At the r2SCAN+rVV10, an upper bound level, Al$_4$CrO$_5$(OH)$_5$ in P2$_1$/m shows a ferroelectric double-well depth of 0.0 meV/atom and an energy barrier for polarization reversal of 0.0 meV/atom.